First-principles data

AlIn3Si2S2 in C2 was studied in r2SCAN meta-GGA, where its volume of the unit cell equals 411.2 Å³, its number of formula units Z equals 2 and its volume per atom equals 25.70 Å³.

Within rev-vdW-DF2, Sn2Ge3Si3 in P3m1 is found to have a volume of the unit cell (8 atoms) of 201.0 Å³.

Within PET-OMAD-S (machine-learned potential), rock-salt CdTe in Fm-3m is found to have a volume of the conventional unit cell (8 atoms) of 215.4 Å³ and a volume per atom of 26.92 Å³.

Within r2SCAN meta-GGA, VFeP in Pnma is found to have a unit cell volume of 135.2 Å³ and a number of formula units Z of 4.

Within r2SCAN meta-GGA, Ni2CoB3 in #63 is found to have a cell volume of 187.1 Å³ and a number of formula units Z of 4.

Within MS2, monoclinic GaTe in #12 is found to have a unit cell volume (Z = 12) of 760.1 Å³.

Ir2RhLa6 in #15 was studied in r2SCAN meta-GGA, where its cell volume V equals 1194 Å³ and its number of atoms in the cell equals 36.

Within DFT (PBE), CaF2 in #225 is found to have a conventional cell volume (Z = 4) of 167.8 Å³ and a volume per atom of 13.99 Å³.

Within DFT (PBEsol), cubic HfO2 in #225 is found to have a cell volume V of 127.0 Å³ and a number of formula units Z of 4.

MgSn3O4 in Pmm2 was studied in PBE+D3(BJ), where its volume of the conventional unit cell equals 138.9 Å³ and its number of atoms in the cell equals 8.

LiTiRhGe in F-43m was studied in MS1, where its volume of the conventional unit cell equals 216.5 Å³, its number of atoms in the cell equals 16 and its volume per atom equals 13.53 Å³.

Bi2MoO5 in P1 was studied in r2SCAN+rVV10, where its cell volume V equals 1214 Å³ and its number of atoms in the cell equals 80.

Ga2In2Se3Te in #156 was studied in DFT-LDA, where its conventional cell volume (8 atoms) equals 215.2 Å³.

Mg2YKS4 in #166 was studied in HSE06 hybrid DFT, where its unit cell volume (hexagonal axes, 24 atoms) equals 588.7 Å³.

Within DFT (PBEsol), Al2GaIn3Sb6 in #6 is found to have a volume of the unit cell of 380.6 Å³ and a number of formula units Z of 1.

Within r2SCAN+rVV10, Nb2SiTe4 in #14 is found to have a conventional cell volume (14 atoms) of 365.5 Å³.

Within r2SCAN meta-GGA, Nb2O2(Se2O5)(SeO3)2 in Pc is found to have a unit-cell volume of 552.1 Å³ and a number of atoms in the cell of 38.

TaNbW2Mo2 in Amm2 was studied in MACE-MPA-0 (machine-learned potential), where its cell volume equals 199.3 Å³ and its number of formula units Z equals 2.

Pt7V in #225 was studied in MEAM (force field), where its conventional cell volume equals 473.8 Å³ and its number of formula units Z equals 4.

Ga3P2As in Imm2 was studied in PET-OMat-S (machine-learned potential), where its unit cell volume equals 261.4 Å³, its number of atoms in the cell equals 12 and its volume per atom equals 21.78 Å³.

Sn4GeSeTe4 in #160 was studied in r2SCAN meta-GGA, where its cell volume (hexagonal axes) equals 929.9 Å³, its number of formula units Z equals 3 and its volume per atom equals 31.00 Å³.

RbSb in #19 was studied in RPBE, where its unit cell volume equals 776.5 Å³, its number of formula units Z equals 8 and its volume per atom equals 48.53 Å³.

Within r2SCAN meta-GGA, BiCeBaKO6 in #216 is found to have a volume of the conventional unit cell (40 atoms) of 641.2 Å³ and a volume per atom of 16.03 Å³.

Zr2S2TeSe in P3m1 was studied in optB88-vdW, where its cell volume V equals 307.7 Å³, its number of formula units Z equals 2 and its volume per atom equals 25.64 Å³.